Cu2MgGeTe4 (I-42m), Te vacancy, in the growth environment that most promotes this defect
functional: r2SCAN+rVV10 with HSE06 band edges
remark: further charges may be stable
formation energy with Fermi level at valence band top (charge 0): 1.93 eV

Cu2AlBS4 (I-4), B on the Al site, in the growth environment that most promotes this defect
functional: r2SCAN with HSE06 band edges
formation energy with Fermi level at valence band top (charge 0): 0.40 eV
formation energy with Fermi level at valence band top (charge -1): 3.55 eV
formation energy with Fermi level at valence band top (charge -2): 6.53 eV

Ca5Sn2As6 (Pbam), interstitial Sn, in the growth that favours it most
functional: r2SCAN+rVV10 with HSE06 band edges
formation energy with Fermi level at valence band top (charge -2): 3.59 eV

KH4F5 (I41/a), Na on the K site, in the growth environment that most promotes this defect
functional: r2SCAN with HSE06 band edges
formation energy with Fermi level at valence band top (charge 0): 0.00 eV

CaMgP2O7 (P-1), Mg on the Ca site, in the growth environment that most promotes this defect
functional: r2SCAN with HSE06 band edges
formation energy with Fermi level at valence band top (charge +1): -0.75 eV
formation energy with Fermi level at valence band top (charge 0): 0.56 eV

RbBaScSi3O9 (P21/c), K on the Ba site, in the growth environment that most promotes this defect
functional: r2SCAN with HSE06 band edges
remark: further charges may be stable
formation energy with Fermi level at valence band top (charge 0): 0.98 eV
formation energy with Fermi level at valence band top (charge -1): 2.46 eV

K2GeSe3 (P-1), Se vacancy, Wyckoff position 2i (0.37, 0.81, 0.92), at the chemical potential limit that most favours the defect
functional: r2SCAN+rVV10 with HSE06 band edges
remark: further charges may be stable
formation energy with Fermi level at valence band top (charge +2): 0.14 eV
formation energy with Fermi level at valence band top (charge +1): 0.34 eV
formation energy with Fermi level at valence band top (charge 0): 0.99 eV

Tl2HfSe3 (P21/m), Tl on Se's site, site 2e at 0.45 0.25 0.29, in the growth that favours it most
functional: r2SCAN+rVV10 with HSE06 band edges
remark: further charges may be stable
formation energy with Fermi level at valence band top (charge +3): 1.06 eV
formation energy with Fermi level at valence band top (charge +2): 1.23 eV
formation energy with Fermi level at valence band top (charge +1): 1.67 eV
formation energy with Fermi level at valence band top (charge 0): 2.37 eV
formation energy with Fermi level at valence band top (charge -1): 3.02 eV